## Re₂Ta (I4/mmm)
PET-MAD-S 1.6 (machine-learned potential) results
volume of the conventional unit cell (Z = 2): 94.44 Å³
volume per atom: 15.74 Å³

## R-diniobium pentoxide
MACE-MPA-0 (machine-learned potential) results
volume of the conventional unit cell: 206.1 Å³
number of atoms in the cell: 14